First-principles data

DFT-LDA predicts that cubic Ce-Zr-Ni compound CeZrNi<sub>4</sub> (F-43m) has a volume of the unit cell of 329.1 Å³, a number of atoms in the cell of 24 and a volume per atom of 13.71 Å³.